Calculated properties

compound	symmetry	case	method	remark	result
Y2ThGeSe3	Cc	-	r2SCAN+rVV10	-	rigidity modulus 43 GPa; elastic modulus 108 GPa
AlB3N4	P-43m	-	DFT (PBE)	-	computed band gap 3.58 eV
CuCrO4	P6_422	-	DFT (r2SCAN)	-	ΔE_f -1.39 eV/atom
NbO2	-	nanosheet, uniaxial strain of -0.8% parallel to the shortest primitive vector	DFT (r2SCAN)	doubtful: the cells may differ in a second way, such as a distortion that only some of them made, so their differences needn't come from the stated change	work function φ 7.06 eV